First-principles data

When Sr₃In₂O₆ [No. 139] is calculated with HSE06, the unit cell volume (Z = 2) is 346.9 Å³.
We ran r2SCAN on Cs₄EuMg₃F₁₂ [No. 166] and found that its unit cell volume (hexagonal axes) is 1057 Å³ and its number of formula units Z is 3.